DFT results

ZnMnO2 (Pna2_1, no. 33) / r2SCAN+U / largest altermagnetic splitting 0.11 eV / mean altermagnetic splitting 0.014 eV / lead of the best altermagnetic order over the best other 13.6 meV per magnetic atom
Fe2O(PO4) (C2/c, no. 15) / r2SCAN+U / largest altermagnetic splitting 0.55 eV / mean altermagnetic splitting 0.194 eV / lead of the best altermagnetic order over the best other 25.5 meV per magnetic atom